DFT results

Calculations on Na2MnTiF8 (space group Cmmm) with r2SCAN+U shifted to the HSE06 gap yield a RI at 589 nm (along a) of 1.51, a refractive index at 589 nm for light polarized along b of 1.47 and a RI at 589 nm (along c) of 1.66.
Calculations on CdAs2 (space group I4122) with DD-RSH-CAM with spin-orbit coupling yield a calculated lowest direct band-to-band transition energy minus band gap in DD-RSH-CAM of 0.51 eV.
Calculations on a (100)-oriented BaMg2As2 surface (space group I4/mmm) (4.3-Å-thick slab) with TASK yield a surface electron affinity (EA) of 1.0 eV.
Calculations on CuAlTeSe (space group Cc) with derived from AMSET without the carriers' screening of phonons (r2SCAN's bands fitted to HSE06's, with spin-orbit coupling), and from the phonons' Boltzmann equation (r2SCAN) yield a figure of merit zT at 600 K and optimal hole doping, with κ_l scaled from its 300 K value of 0.241.
With r2SCAN+U, we obtain for SrMn(AsO4)2 (space group C2/m) an electron occupation of the 2p subshell per oxygen atom of 5.0 and a centroid of the occupied O 2p PDOS (E_VBM = 0) of -2.51 eV.
With r²SCAN, we obtain for CrOSe (space group C2/m) a bulk modulus K of 108 GPa.
With HSE06 + spin-orbit coupling, we obtain for holes in Li(NH3)B3H8 (space group Cc) (remark: The holes are so heavy that they may hop rather than move in bands, which the calculation assumes) a (PF/τ)_max (300 K) of 9.2 ×10¹⁰ W/(m K² s), a (PF/τ)_max (600 K) of 8.9 ×10¹⁰ W/(m K² s) and a (PF/τ)_max (900 K) of 9.6 ×10¹⁰ W/(m K² s).
With r²SCAN, we obtain for ScFeGa5 (space group P4/mmm) an average Bader charge of Sc of 1.43 e, an average Bader charge of Fe of -0.24 e and an average Bader charge of Ga of -0.24 e.
With HSE, we obtain for RbNaSn2Cl6 (space group R3) (on the lattice of KNaSn2Cl6) a calculated minimum direct band gap of 3.966 eV.
With r2SCAN+U, we obtain for a random alloy of FexZn1−xTa2O6 (x = 0.5) (space group P4_2/mnm) a heat of mixing of 0.0 meV/atom, an interaction parameter Ω of 0.001 eV per shared site, a total spin moment per atom of 0.00 μB per atom, a ρ of 8.28 g cm⁻³ and a relative volume of mixing ΔV_mix/V_Vegard of 0.0 %.
Calculations on the (10-14) surface of LaGdO2 (space group R-3m) with r²SCAN yield an E_vac − E_F of 2.6 eV.
With HSE, we obtain for Al vacancy in Al3BC3 (space group P63cm) (site 6c at 0.35 0 0.89) (remark: further charges may be stable) a (2-/3-) thermodynamic transition level above the valence band edge of 1.37 eV and a (2-/3-) thermodynamic transition level below the conduction band edge of 1.20 eV.
With DD-r2SCANH+SOC, we obtain for CdSn2O5 (space group Cmcm) (on the lattice of ZnSn2O5) a calculated minimum direct band gap of 3.984 eV.
With r2SCAN with HSE06 band edges, we obtain for a RuAl/AlN(0001) Schottky junction (remark: this method failed its lab check) a Schottky barrier height for electrons of 3.07 eV and a Schottky barrier height for holes of 2.54 eV.
With r²SCAN, we obtain for La6Sn2CN (space group Fm-3m) a zz component of the La electric-field-gradient tensor in its principal axis system of -31.9 ×10²¹ V/m², an asymmetry parameter of the electric field gradient at La of 0.00, an absolute value of the nuclear quadrupole coupling constant of lanthanum of 159 MHz, a La NQR frequency ν_NQR (highest line) of 34.1 MHz, a zz component of the Sn electric-field-gradient tensor in its principal axis system of 0.00 ×10²¹ V/m² and a zz component of the C electric-field-gradient tensor in its principal axis system of 0.00 ×10²¹ V/m².
With r2SCAN+D3(BJ), we obtain for ordered Zr0.5Ti0.5Ag4 (space group C2/m) a volume of 17 Å3/atom.
With r2SCAN+rVV10, we obtain for CsThS3 (space group C2/m) an electron occupation of the 5p subshell per cesium atom of 6.0, a centroid of the occupied Cs 5p PDOS (E_VBM = 0) of -8.31 eV, an electron occupation of the 6d subshell per thorium atom of 2.2, an electron occupation of the 5f subshell per thorium atom of 0.6, a centroid of the occupied Th 5f PDOS (E_VBM = 0) of -1.60 eV and an electron occupation of the 3p subshell per sulfur atom of 4.6.
With r2SCAN+rVV10, we obtain for Fe3O4(100) (Fd-3m)/NaYS2(10-14) (R-3m) (remark: this method failed a lab check: work of separation) a work of separation per unit area of 1.03 J m-2.
Calculations on A15 Mo3Al (space group Pm-3n) with GGA-PBEsol (remark: without LO-TO splitting) yield an ω_max(Γ) of 353 1/cm.
With r²SCAN, we obtain for MoRh4Pt3 (space group I4/mmm) a ΔE_f of -0.2 eV/atom.
With HSE, we obtain for Cu2CdSiS2Se2 (space group Fmm2) (P = 2 GPa) a wavenumber of the lowest-lying optical phonon at the Brillouin zone centre (negative if imaginary) of 51.36 1/cm.
With r²SCAN, we obtain for LiCaYS3 (space group C2/m) a distance to the convex hull of 40 meV/atom, a cohesion energy of 4.97 eV/atom and a ρ of 3.03 g cm⁻³.
With r²SCAN, we obtain for CaPtGe3 (space group I4mm) a ΔE_f of -0.6 eV/atom.
Calculations on Ba2RuIrSi2 (space group P-4m2) with r2SCAN+rVV10 yield a bare plasma frequency ω_pl of 2.45 eV, an rms Fermi velocity ⟨v_F²⟩^(1/2) of 3.79 ×10⁵ m/s, an electrical resistivity times electron MFP of 32.4 ×10⁻¹⁶ Ω m², a minimum unscreened plasma frequency of 2.36 eV, a maximum plasma energy ħω_p of 2.49 eV and a best-axis ρλ of 31.5 ×10⁻¹⁶ Ω m².